Simulation summary

formula  theory  remark  S_vib at T = 300 K [k_B per atom]  zero-point energy (ZPE) [meV per atom]
melt-quenched amorphous 48.8SnO2·22In2O3·29.3SiO2  r²SCAN+rVV10  a learned potential made the glass  2.32  74.9
amorphous Si50B45Li5 oxide  r²SCAN+rVV10  a learned potential made the glass; the cells have voids  1.66  115
melt-quenched amorphous 46.5SnO2·17In2O3·27.7SiO2·8.8Ga2O3  r²SCAN+rVV10  a learned potential made the glass  2.29  75.5
amorphous As24Se76  r²SCAN+rVV10  a learned potential made the glass  5.20  25.3
melt-quenched amorphous Si75C17O8 (2.451 g/cc)  r²SCAN+rVV10  a learned potential made the glass  2.00  75.6
amorphous Si60B40 oxynitride with 48% N  r²SCAN+rVV10  a learned potential made the glass  1.30  119
melt-quenched amorphous Al0.75Mg0.25O1.179N0.131  r²SCAN+rVV10  a learned potential made the glass  1.65  87.7
melt-quenched amorphous 73.4SiO2·20.3Al2O3·6.3P2O5  r²SCAN+rVV10  a learned potential made the glass  1.70  101
melt-quenched amorphous Si0.95Zr0.05O0.068N1.288  r²SCAN+rVV10  a learned potential made the glass  1.24  110
a-Co59Zr11B30  r²SCAN  a learned potential made the glass  2.80  55.1
a-Co69Mo6B5P20  r²SCAN  a learned potential made the glass  3.21  43.9
a-Fe72Ti9B19  r²SCAN  a learned potential made the glass  3.07  47.7
melt-quenched amorphous 79.5SnO2·20.5Ga2O3  r²SCAN+rVV10  a learned potential made the glass  2.32  69.8
a-Ni38Co30Fe20B12  r²SCAN  a learned potential made the glass; some cells are partly ordered  3.31  43.0
melt-quenched amorphous Si0.87Al0.13O0.337N1.066  r²SCAN+rVV10  a learned potential made the glass  1.29  109
amorphous Ge44Sb20As6Te30  r²SCAN+rVV10  a learned potential made the glass  5.17  23.4
amorphous C51H49 at 1.626 g/cm³  r²SCAN+rVV10  a learned potential made the glass  0.710  236
a-Fe65Ni19B16  r²SCAN  a learned potential made the glass  3.19  45.7
melt-quenched amorphous Ga12Ge25Se63  r²SCAN+rVV10  a learned potential made the glass  4.68  28.5
amorphous Ti70Nb30 oxide  r²SCAN+rVV10  a learned potential made the glass  2.14  73.9
a-Fe46Co13Hf10B31  r²SCAN  a learned potential made the glass  2.86  54.7
melt-quenched amorphous As31Sb26Se18S25  r²SCAN+rVV10  a learned potential made the glass  4.77  28.2
amorphous Ni50B40W10  r²SCAN  a learned potential made the glass  2.65  60.5
melt-quenched amorphous Si5B15C80 (2.049 g/cc)  r²SCAN+rVV10  a learned potential made the glass  0.871  147
amorphous In58Sn26W16 oxide  r²SCAN+rVV10  a learned potential made the glass  2.59  65.8
amorphous Ge31Sb22Se47  r²SCAN+rVV10  a learned potential made the glass  5.05  24.8
a-Ni65Ta30B5  r²SCAN  a learned potential made the glass; some cells are partly ordered  3.85  35.4
melt-quenched amorphous Sb50Te50  r²SCAN+rVV10  a learned potential made the glass  6.09  16.8
melt-quenched amorphous Ge8Te78Se14  r²SCAN+rVV10  a learned potential made the glass  5.98  18.3
amorphous Mo40Al23Y20Zr17  r²SCAN  a learned potential made the glass  4.14  31.3
melt-quenched amorphous Hf0.7Sc0.3O0.74N0.74  r²SCAN+rVV10  a learned potential made the glass  2.42  67.9
melt-quenched amorphous Ge31As8Sb23Te38  r²SCAN+rVV10  a learned potential made the glass  5.45  21.3